With DFT (PBEsol), we obtain for NaLiTeO4 (space group I-4) a unit cell volume of 229.2 Å³ and a number of formula units Z of 2.